With r2SCAN+rVV10, we obtain for Rb3Re2OBr10 [I4/mmm] a nearest-neighbour bond length d(Re–O) of 1.84 Å, a nearest-neighbour bond length d(Re–Br) of 2.51 Å and a nearest-neighbour bond length d(Rb–Br) of 3.43 Å. Calculations on Al1 Ba2 La1 S5 [Cmc21] with r2SCAN+rVV10 and r2SCAN (remark: signs depend on the cell's orientation) yield a d15 of 1.1 pC/N, a d24 of 3.6 pC/N, a d31 of -1.0 pC/N, a d32 of 6.9 pC/N and a d33 of -4.3 pC/N. Calculations on diffusion of interstitial Ga in garnet Y3Al5O12 (q = +1) with DFT-HSE06 yield a migration barrier for 3D percolation of 0.50 eV. Calculations on Hf1 N2 Ti3 [Amm2] with DFT (LDA) yield a DOS near EF (about ±0.2 eV) of 0.491 states/eV per atom.